Simulation summary

formula, space group, case, functional, remark, result
cubic CeNa3Cs4F12, "Im-3m, #229", -, r2SCAN, -, states at the Fermi level per eV per atom of its element (Ce 5d) 0.002; states at the Fermi level per eV per atom of its element (Ce 4f) 0.005; states at the Fermi level per eV per atom of its element (F 2p) 0.98
orthorhombic CoZrGe3, "Cmmm, #65", -, r2SCAN, -, mean Bader charge (Zr) 1.59 e; mean Bader charge (Co) -0.64 e; mean Bader charge (Ge) -0.32 e
orthorhombic AlCuSeS, "I2_12_12_1, #24", "Al_Cu, at the chemical potential limit most favorable to the defect", r2SCAN with HSE06 band edges, further charges may be stable, formation energy with Fermi level in mid gap 1.75 eV
orthorhombic GaSc2As, "Cmcm, #63", -, r2SCAN with spin-orbit coupling, -, inversion energy by r2SCAN (negative if inverted) -1.90 eV